{"formula": "InGaP₂ (110) with a Cr overlayer", "xc": "r2SCAN with HSE06 band edges", "remark": "this method failed a lab check: a barrier's change between two contacts on one III–V crystal; this method failed a lab check: a barrier's change between two nitrides or other such compounds on Si or Ge", "φBn [eV]": 0.73, "φBp [eV]": 1.00}